{"compound": "yttrium iron nickel boride (Y2Fe5Ni3B2)", "space_group": "P6mm, no. 183", "method": "r2SCAN", "magnetic moment [μB per formula unit]": 0.00}
{"compound": "Mo2AuN", "space_group": "P-3m1", "method": "r2SCAN", "magnetic moment [μB/formula unit]": 0.00}
{"compound": "Ca3Au4 intermetallic", "space_group": "R-3, no. 148", "method": "r2SCAN", "net magnetic moment [μB/formula unit]": 0.00}
{"compound": "V5Pd2Au4 intermetallic", "space_group": "I4/mmm, no. 139", "method": "r2SCAN", "total spin moment per formula unit [μB]": 0.91}
{"compound": "KMoO2", "space_group": "R-3m", "method": "r2SCANh", "net magnetic moment [μB/formula unit]": 0.00}
{"compound": "strontium ruthenium manganese oxide (Sr4RuMnO8)", "space_group": "Cmmm, no. 65", "method": "r2SCAN", "remark": "other calculations of this phase find no net moment", "magnetic moment [μB per formula unit]": 0.99}
{"compound": "Ni2SiSe", "space_group": "P-6m2, no. 187", "method": "PBE", "net magnetic moment per formula unit [μB]": 0.00}
{"compound": "V5GeSi2", "space_group": "Fmmm, no. 69", "method": "r2SCAN", "remark": "the magnetic order is undecided", "magnetic moment [μB/formula unit]": 0.00}
{"compound": "Ta2CrFeRu2 intermetallic", "space_group": "C2/m, no. 12", "method": "WC", "remark": "another spin order may be lower", "magnetic moment [μB/formula unit]": 1.43}
{"compound": "La2GeBr2", "space_group": "R-3m, no. 166", "method": "r2SCAN+D4", "total magnetic moment [μB/formula unit]": 0.00}
{"compound": "B2 PtMn", "method": "revPBE", "remark": "not the ground state", "magnetic moment per formula unit [μB]": 4.49}
{"compound": "HfCo2Ga5 intermetallic", "space_group": "I4/mmm, no. 139", "method": "r2SCAN", "magnetic moment [μB per formula unit]": 0.70}
{"compound": "iron bismuth oxide (FeBiO4)", "space_group": "I4_1md, no. 109", "method": "PBEsol", "remark": "other calculations of this phase find no net moment", "net magnetic moment [μB per formula unit]": 3.08}
{"compound": "scandium iron carbide (Sc2FeC2)", "space_group": "Pnma, no. 62", "method": "r2SCAN", "total spin moment per formula unit [μB]": 0.53}
{"compound": "RbBe2ScAl6V2O18", "space_group": "R-3m, no. 166", "method": "r2SCAN", "magnetic moment [μB per formula unit]": 0.00}
{"compound": "AcSn3 intermetallic", "space_group": "R-3m, no. 166", "method": "r2SCAN", "net moment [μB per formula unit]": 0.00}
{"compound": "D022 TaPd3", "space_group": "I4/mmm, no. 139", "method": "r2SCAN", "net magnetic moment [μB/formula unit]": 0.00}
{"compound": "praseodymium boride (PrB4)", "space_group": "P4/mbm, no. 127", "method": "rMS-RPBEl", "remark": "other calculations of this phase find no net moment", "net magnetic moment per formula unit [μB]": 2.02}
{"compound": "potassium sodium thallium fluoride (K3Na2TlF9)", "space_group": "P-3m1, no. 164", "method": "r2SCAN", "total magnetic moment per formula unit [μB]": 1.00}
{"compound": "BaOs2Si2", "space_group": "I4/mmm", "method": "PBE", "total spin moment [μB/formula unit]": 0.00}
{"compound": "Er3CuGeS7", "space_group": "P6_3, no. 173", "method": "r2SCAN+rVV10", "remark": "4f moments left out", "magnetic moment [μB per formula unit]": 0.00}
{"compound": "zinc niobium selenide (Zn2Nb2Se5)", "space_group": "P-3m1, no. 164", "method": "r2SCAN+rVV10", "net magnetic moment [μB/formula unit]": 0.00}
{"compound": "strontium copper platinum oxide (Sr2CuPtO6)", "space_group": "P2_1/c, no. 14", "method": "r2SCAN+U", "total magnetic moment per formula unit [μB]": 3.0}
{"compound": "Fr4MnCl6", "space_group": "I4/mmm", "method": "r2SCAN+U+rVV10", "total spin moment [μB/formula unit]": 0.00}